Simulation summary

Calculations on Ni2Sc2Zn3 (C2/m) with DFT (r2SCAN) yield a shear modulus μ of 46.5 GPa, an E-modulus of 122 GPa, a Poisson's ratio of 0.32, a density ρ of 6.33 g/cc, a modulus of hydrostatic compression of 110 GPa and a universal anisotropy of 0.72.
Calculations on B2O5Ra2 (P-1) with DFT (r2SCAN) yield a shear modulus μ of 16.7 GPa, an E-modulus of 45.1 GPa, a Poisson's ratio of 0.35, a density ρ of 6.12 g/cc, a modulus of hydrostatic compression of 38.1 GPa and a universal anisotropy of 4.6.
Calculations on DyHg (Pm-3m) with DFT (r2SCAN) yield a shear modulus μ of 29.4 GPa, an E-modulus of 78.2 GPa, a Poisson's ratio of 0.33, a density ρ of 12 g/cc, a modulus of hydrostatic compression of 75.8 GPa and a universal anisotropy of 0.61.
Calculations on In2Pt9W (P4/mmm) with DFT (r2SCAN) yield a shear modulus μ of 82.8 GPa, an E-modulus of 222 GPa, a Poisson's ratio of 0.34, a density ρ of 18.9 g/cc, a modulus of hydrostatic compression of 235 GPa and a universal anisotropy of 0.27.
Calculations on CaLaPd5As2 (P4/mmm) with DFT (r2SCAN) yield a shear modulus μ of 33.9 GPa, an E-modulus of 91.9 GPa, a Poisson's ratio of 0.36, a density ρ of 8.59 g/cc, a modulus of hydrostatic compression of 106 GPa and a universal anisotropy of 0.61.
Calculations on CuMn2AlO6 (C2/c) with r²SCAN+U yield a shear modulus μ of 51 GPa and an E-modulus of 132 GPa.
With DFT (r2SCAN), we obtain for Ca2InO6Sb (P2_1/c) a shear modulus μ of 79.6 GPa, an E-modulus of 204 GPa, a Poisson's ratio of 0.28, a density ρ of 5.49 g/cc, a modulus of hydrostatic compression of 157 GPa and a universal anisotropy of 0.07.
Calculations on Ag4SbSn (P4mm) with DFT (r2SCAN) yield a shear modulus μ of 16.2 GPa, an E-modulus of 45.5 GPa, a Poisson's ratio of 0.40, a density ρ of 8.96 g/cc, a modulus of hydrostatic compression of 76.9 GPa and a universal anisotropy of 1.7.
Calculations on CoNiSi (Pnma) with DFT (r2SCAN) yield a shear modulus μ of 94.2 GPa, an E-modulus of 246 GPa, a Poisson's ratio of 0.30, a density ρ of 7.58 g/cc, a modulus of hydrostatic compression of 208 GPa and a universal anisotropy of 0.18.
Calculations on Ga3V7 (C2/m) with DFT (r2SCAN) yield a shear modulus μ of 73.9 GPa, an E-modulus of 189 GPa, a Poisson's ratio of 0.28, a density ρ of 6.72 g/cc, a modulus of hydrostatic compression of 141 GPa and a universal anisotropy of 1.3.
Calculations on BaSrMnSe3 (Pnma) with r²SCAN+rVV10 yield a shear modulus μ of 24.1 GPa, an E-modulus of 61.3 GPa, a Poisson's ratio of 0.27, a density ρ of 5.02 g/cc, a modulus of hydrostatic compression of 44.2 GPa and a universal anisotropy of 0.07.
With DFT (r2SCAN), we obtain for Ca3ScPt4 (P4/mmm) a shear modulus μ of 30.3 GPa, an E-modulus of 81.6 GPa, a Poisson's ratio of 0.35, a density ρ of 9.80 g/cc, a modulus of hydrostatic compression of 88.3 GPa and a universal anisotropy of 0.85.
Calculations on Al2Pd3Sc (P4/mmm) with DFT (r2SCAN) yield a shear modulus μ of 48.3 GPa, an E-modulus of 131 GPa, a Poisson's ratio of 0.35, a density ρ of 7.54 g/cc, a modulus of hydrostatic compression of 149 GPa and a universal anisotropy of 2.5.
With DFT (r2SCAN), we obtain for Ti5MnSb2 (I4/mcm) a shear modulus μ of 63.5 GPa, an E-modulus of 160 GPa, a Poisson's ratio of 0.26, a density ρ of 6.31 g/cc, a modulus of hydrostatic compression of 112 GPa and a universal anisotropy of 0.35.
Calculations on AlMgY4Zn2 (R-3m) with DFT (r2SCAN) yield a shear modulus μ of 35.5 GPa, an E-modulus of 88.5 GPa, a Poisson's ratio of 0.25, a density ρ of 4.63 g/cc, a modulus of hydrostatic compression of 58.2 GPa and a universal anisotropy of 1.1.
With r²SCAN+rVV10, we obtain for 1T-Se2Ti a shear modulus μ of 25.1 GPa, an E-modulus of 61.2 GPa, a Poisson's ratio of 0.22, a density ρ of 5.17 g/cc, a modulus of hydrostatic compression of 30.8 GPa and a universal anisotropy of 2.6. When it is measured, the density is 5.26 g/cm³ (hexagonal).